monoclinic cadmium vanadium oxide Cd2V2O7 (space group C2/m) by DFT-r2SCAN → wavenumber ν̃ of the most intense IR line 702 cm^-1, integrated IR intensity (strongest peak) 3575 km/mol, total IR intensity 12306 km/mol, highest longitudinal-optic (LO) polar mode frequency 996 cm^-1